First-principles data

Crystal  Symmetry  Method  Result
AuZnGe  F-43m  LDA  cell volume V (Z = 4) 215.0 Å³
orthorhombic LiTlPu2O8  Cmmm  r²SCAN  cell volume V 321.4 Å³; number of formula units Z 2
hexagonal LiTi2SiO2  P6_3/mmc  r²SCAN  unit cell volume (12 atoms) 129.7 Å³; volume per atom 10.81 Å³
orthorhombic KMnZrF7  Cmcm  PBE+U  cell volume V (40 atoms) 619.2 Å³